## Cs4GeSiAs4 (I222, no. 23)
r²SCAN results
unit cell volume: 736.0 Å³
number of atoms in the cell: 20
volume per atom: 36.80 Å³